DFT results

[DFT-r2SCAN] rhombohedral Mg₄ZnGa (space group R3̄m, No. 166): absolute value of eQV_zz/h at the gallium nucleus = 7.40 MHz, highest pure quadrupole resonance frequency of gallium = 3.70 MHz
[DFT-PBEsol] tetragonal MgLaPd₂Ga (space group I4̄m2, No. 119): mean density of states in a window of roughly ±0.4 eV centred on EF = 0.584 states/eV per atom
[r²SCAN + SOC] plattnerite (lead dioxide) (remark: The undoped crystal's own electrons and holes change the coefficient by 10 μV/K or more up to 10²⁰ per cm³ at 300 K, up to 10²¹ at 600 K and up to 10²¹ at 900 K, and the second set's often at heavier doping and lower temperature too. Those values, of which some even have their sign reversed, hang on the overlap, and on giving electrons and holes the same relaxation time. r2SCAN can close a real gap): intrinsic thermopower at room temperature = -25 μV K⁻¹, intrinsic thermopower at 600 K = -21 μV K⁻¹, intrinsic thermopower at 900 K = -19 μV K⁻¹
[DFT-r2SCAN] orthorhombic PdAgZn₅ (space group Imma, No. 74): formation energy from the elements = -0.18 eV atom⁻¹
[r²SCAN+rVV10] rhombohedral carbon (C) (space group R3̄m, No. 166): density ρ = 2.22 g cm⁻³; vs lab value: C (phase not stated): density 2.25 g/cm³
[DFT-HSE06] NbIrSn (space group F-43m): theoretical smallest valence-to-conduction band separation at the same k-point = 1.81 eV, theoretical band-gap energy (incl. SOC) = 1.24 eV, theoretical smallest same-k valence-to-conduction gap with SOC = 1.79 eV
[DFT-r2SCAN] monoclinic Cs(BF₄)₂ (space group C2/m, No. 12): conduction-band density-of-states effective mass = 25 m₀, conduction-band effective DOS at room temperature = 3.1e+21 cm^-3, mh = 20 m₀, effective hole mass for density of states calculations = 11 m₀, effective valence band density of states (300 K) = 9.4e+20 cm^-3, splitting between the top valence band and the next same-spin band = 0.00 eV
[DFT-r2SCAN] orthorhombic Ba₂Sn₃Sb (space group Fmmm, No. 69): abs. cross section per particle volume (small sphere in water, 400–700 nm) = 16 μm²/μm³, abs. cross section per particle volume (small sphere in water, 700–1350 nm) = 10 μm²/μm³
[DFT-r2SCAN] MgRh2Ir (space group Cmmm): width of the hyperbolic frequency range = 0.00 eV, mean imaginary part of the interband dielectric function from 800 to 2500 nm = 64
[r²SCAN+rVV10] orthorhombic C₁₁H₁₈N₈O₃ (space group Pmn2₁, No. 31): conduction-band effective mass = 19.00 m₀
[r²SCAN+rVV10] Y8MgCd3Se16 (space group P-4m2), (001) surface: specific surface energy = 0.67 J/m^2
[DFT-r2SCAN] hexagonal Pb₃Cd₃(BO₃)₄ (space group P6₃/m, No. 176): electron mass m* in the basal (ab) plane = 1.6 m₀, effective mass of electrons along the crystallographic c axis = 0.88 m₀
[optB86b-vdW] tetragonal TaNbMn₂Ni₄ (space group P4/mmm, No. 123), +1% uniaxial strain along [001]: total magnetic moment per atom = 0.59 μB per atom
[DFT-r2SCAN] tetragonal VMo₄Si₃ (space group I4/mcm, No. 140): abs. cross section per particle volume (small sphere in water, 400–700 nm) = 11 μm²/μm³, abs. cross section per particle volume (small sphere in water, 700–1350 nm) = 3.9 μm²/μm³
[DFT-r2SCAN] monoclinic Rb₃K₂NpO₆ (space group C2/m, No. 12), 237Np Mössbauer spectroscopy: Np isomer shift relative to NpAl₂ = -80 mm/s, quadrupolar coupling constant at the Np nucleus = -7.91 mm/s, Vzz(Np) = -4.04 ×10²¹ V/m², asymmetry parameter of the electric field gradient at Np = 0.50
[DFT (LDA)] orthorhombic MgInBr₃ (space group Pnma, No. 62), (001)-oriented surface, 7.6 Å film (remark: doubtful: it includes the strain energy of another functional's geometry): specific surface energy = 0.16 J/m^2
[optB86b-vdW] orthorhombic Pb₂SnSe₃ (space group Cmmm, No. 65), (100)-oriented surface, 9.1 Å film: surface ionization energy = 4.31 eV
[DFT-r2SCAN] monoclinic Gd₅Ru₂O₁₂ (space group C2/m, No. 12), O 1s core level, reference: IrO2, in space group 136: core-level binding energy referenced to the VBM = 528.40 eV, core-level shift (CLS) = -1.60 eV, initial-state contribution to the core-level shift = -2.53 eV, core-hole screening contribution to the binding energy shift = 0.92 eV
[DFT-r2SCAN] perovskite dysprosium orthogallate, at 600 K: 3rd-order/2nd-order force ratio in percent for thermal displacements with classical statistics = 20, four-phonon scattering as a percentage of all scattering of heat-carrying phonons = 12, coherences' conductivity κC as a percentage of total lattice thermal conductivity = 20
[r²SCAN+SOC] tetragonal Mg₅Pd (space group P4/mmm, No. 123), V(Pd)×, 24-atom cell: mean density of states in a window of roughly ±0.4 eV centred on EF = 0.355 states/eV per atom
[DFT-r2SCAN] rhombohedral Sr₂Al₃Ge (space group R3̄m, No. 166): average Bader charge of Sr = 1.23 e, average Bader charge of Al = -0.30 e, average Bader charge of Ge = -1.57 e
[DD-RSH-CAM] orthorhombic Ge₂ON₂ (space group Cmc2₁, No. 36), V(O): (0/2+) CTL above the VBM = 2.22 eV, (0/2+) CTL below the CBM = 3.50 eV, (-/0) CTL above the VBM = 5.42 eV, (-/0) CTL below the CBM = 0.30 eV
[r²SCAN+U+rVV10] trigonal ScCrBr₆ (space group P3̄1c, No. 163): Néel temperature = 7.8 K, magnetic transition temperature (MFA) = 11 K, TCW = 7.1 K, total magnon bandwidth W_mag = 2.6 meV, max. magnon speed = 0.50 km s⁻¹, slowest magnon speed = 0.27 km s⁻¹
[DFT-r2SCAN] rhombohedral TiGaF₆ (space group R3̄, No. 148) (remark: without LO-TO splitting): highest Γ-point phonon frequency = 647 cm⁻¹
[r²SCAN shifted to the HSE06 gap] CaAl2Se2S2 (space group Cccm): threshold energy for direct absorption of 1 per micrometer = 4.69 eV, theoretical onset energy in excess of the band gap Eg = 0.38 eV, threshold energy for direct absorption of 10 per micrometer = 5.10 eV, direct-transition absorption coefficient α(589 nm) = 0.00 per μm, limiting efficiency of a 0.5-micrometre-thick solar cell based on the direct absorption spectrum = 0.0 %
[r²SCAN+rVV10] Rh12CoNi3 (space group P4/mmm), Ir substituting for Rh (site 1 of 5), 8.33% Ir: mean density of states in a window of roughly ±0.4 eV centred on EF = 1.096 states/eV per atom, spin polarisation near the Fermi level = -19.76 %, largest atomic spin magnetic moment = 2.102 μB
[DFT-r2SCAN] tetragonal La₂Cu₃GaAl₄ (space group P4̄m2, No. 115): imaginary part of the interband dielectric function at 3 eV = 12, imaginary part of the interband dielectric function at 5 eV = 9.4
[r²SCAN+rVV10 shifted to the HSE06 gap] monoclinic C₁₁H₁₁ClO₃ (space group P2₁, No. 4): theoretical onset energy in excess of the band gap Eg = 0.07 eV, threshold energy for direct absorption of 10 per micrometer = 3.15 eV, direct-transition absorption coefficient α(589 nm) = 0.00 per μm
[DFT-r2SCAN] cubic LaPtSb (space group F4̄3m, No. 216): formation energy from the elements = -1.30 eV atom⁻¹
[r²SCAN+rVV10] tetragonal Sc₄SbTe₃ (space group I4/mmm, No. 139): shear modulus G = 36.9 GPa, Young's modulus E = 94.2 GPa, Poisson's ratio = 0.28, density ρ = 5.65 g cm⁻³, hydrostatic bulk modulus = 69.9 GPa, elastic anisotropy (universal index) = 1.8
[DFT-r2SCAN] Ta9W6TlIn2 (space group Pmmn): average surface energy of the equilibrium crystal shape = 0.50 J/m^2, dominant facet family's share of the equilibrium crystal shape (ECS) area = 85 %, degree of flatness of the equilibrium particle shape = 11.58, elongation of the equilibrium crystal habit = 1, ECS sphericity = 0.40
[DFT (LDA)] layered monoclinic germanium disulfide: theoretical smallest valence-to-conduction band separation at the same k-point = 2.17 eV